DFT-r2SCAN predicts that V6PtAl in Pm-3 has an elastic constant (C11) of 352 GPa and an elastic constant (C44) of 86.7 GPa.
DFT-r2SCAN predicts that tetragonal BaAlGeF in P4/nmm has a field gradient Vzz (F) of 0.90 ×10²¹ V/m² and a field gradient's asymmetry (F) of 0.00.
DFT-r2SCAN gives orthorhombic Sr$_3$CuGe$_2$ in Pnma a states at the Fermi level per eV per atom of its element (Sr 4d) of 0.31, a states at the Fermi level per eV per atom of its element (Cu 3d) of 0.24, a states at the Fermi level per eV per atom of its element (Ge 4s) of 0.010 and a states at the Fermi level per eV per atom of its element (Ge 4p) of 1.06.
r2SCAN+rVV10 predicts that SnS2 in R-3m has a rms displacement at 298 K (Sn, c) of 0.137 Å, a rms displacement at 298 K (Sn, perpendicular to c) of 0.079 Å, a rms displacement at 298 K (S, c) of 0.119 Å and a rms displacement at 298 K (S, perpendicular to c) of 0.094 Å.